monoclinic Cu2CdGeSeS3 in Cm, V_Se, in the growth that favours it most | r²SCAN with HSE06 band edges (remark: further charges may be stable) | formation energy with Fermi level at valence band top (charge 0): 1.43 eV
CaGa2O4 in Pna21, Si on Ga's site, site 4a at 0.09 0.69 0.67, in the growth that favours it most | r²SCAN with HSE06 band edges (remark: further charges may be stable) | formation energy with Fermi level at valence band top (charge +1): -3.54 eV
Ge2ON2 in Cmc21, N on O's site, in equilibrium with the phases into which the crystal would decompose | r²SCAN with HSE06 band edges | formation energy with Fermi level at valence band top (charge 0): 2.21 eV | formation energy with Fermi level at valence band top (charge -1): 4.38 eV
Li2In2SiSe6 in Cc, Cr on Li's site, site 4a at 0 0.1 0, in the growth that favours it most | r²SCAN+rVV10 with HSE06 band edges | formation energy with Fermi level at valence band top (charge -3): 9.73 eV
orthorhombic Ba2YGaTe5 in Cmc21, Y_Ga, in the growth that favours it most | r²SCAN+rVV10 with HSE06 band edges | formation energy with Fermi level at valence band top (charge 0): 0.45 eV | formation energy with Fermi level at valence band top (charge -2): 3.39 eV
alpha-Zn2V2O7 in C2/c, Zn_i, in the growth that favours it most | r²SCAN with HSE06 band edges (remark: further charges may be stable) | formation energy with Fermi level at valence band top (charge +2): -4.35 eV | formation energy with Fermi level at valence band top (charge +1): -1.60 eV
triclinic Sr2BiV3O11 in P-1, Vac_Bi, in the growth that favours it most | r²SCAN with HSE06 band edges | formation energy with Fermi level at valence band top (charge -1): 5.96 eV | formation energy with Fermi level at valence band top (charge -3): 8.62 eV
orthorhombic Sr3SnAs4 in Pnma, S_As, site 4c at 0.18 0.25 0.79, in the growth that favours it most | r²SCAN+rVV10 with HSE06 band edges (remark: further charges may be stable) | formation energy with Fermi level at valence band top (charge +1): 0.30 eV